{"formula": "Ti47NiGe48", "sg": "Pm, #6", "xc": "r²SCAN", "unit-cell volume [Å³]": 1528, "number of atoms in the cell": 96}